{"compound": "BaFeIrAs2", "space_group": "I-4m2", "method": "r2SCAN", "maximum local magnetic moment [μB]": 2.87, "Js [T]": 0.00, "magnitude of the spin polarization at the Fermi level [%]": 0.00, "energy of the lowest non-ferromagnetic order relative to the ferromagnetic state [meV per magnetic atom]": -230}